BaEr2NiO5 in Immm, No. 71 by DFT-r2SCAN -> molecular-field ordering temperature without the contribution of the 4f moments 278 K, Curie–Weiss temperature excluding 4f moments -263 K, magnon bandwidth 79 meV, maximum spin-wave velocity 45 km/s